Calculated properties

Within r2SCAN, Eu2Mo3O12 (space group Pba2) is found to have a mean atoms-in-molecules (AIM) basin volume for Eu of 15.4 Å3, a mean atoms-in-molecules (AIM) basin volume for Mo of 11.4 Å3 and a mean atoms-in-molecules (AIM) basin volume for O of 17.8 Å3.
Within r2SCAN, ordered Hf0.75Zr0.25Al2 (space group R3m) is found to have a mean atoms-in-molecules (AIM) basin volume for Hf of 17.9 Å3, a mean atoms-in-molecules (AIM) basin volume for Zr of 17.1 Å3 and a mean atoms-in-molecules (AIM) basin volume for Al of 17.0 Å3.